Simulation summary

Ba$_2$TiO$_3$(TeO$_3$) (space group R3m, #160) was studied in r2SCANh, where its conventional cell volume (hexagonal axes, 30 atoms) equals 453.0 Å³ and its volume per atom equals 15.10 Å³.

Li$_2$PdGa (space group F$\bar{4}$3m, #216) was studied in r2SCAN, where its conventional cell volume (Z = 4) equals 221.0 Å³ and its volume per atom equals 13.81 Å³.

A15 Mo$_3$Ga (space group Pm$\bar{3}$n, #223) was studied in LDA, where its conventional cell volume (8 atoms) equals 116.2 Å³.

Hf$_2$AlC MAX phase (space group P6$_3$/mmc, #194) was studied in HSE06, where its conventional cell volume (Z = 2) equals 132.9 Å³.

Within PBE, V2O5 (space group I4/mmm) is found to have a conventional cell volume of 216.9 Å³, a number of formula units Z of 2 and a volume per atom of 15.49 Å³.

α-quartz silicon dioxide (space group P3$_1$21, #152) was studied in AM05, where its conventional cell volume equals 110.9 Å³, its number of formula units Z equals 3 and its volume per atom equals 12.33 Å³.

Cs$_2$PbI$_4$ (space group I4/mmm, #139) was studied in r2SCAN+rVV10, where its conventional cell volume (Z = 2) equals 739.1 Å³.

Within PBE, ordered In$_{0.5}$Ga$_{0.5}$P$_{0.5}$Sb$_{0.5}$ (space group I$\bar{4}$m2, #119) is found to have a conventional cell volume (32 atoms) of 901.0 Å³.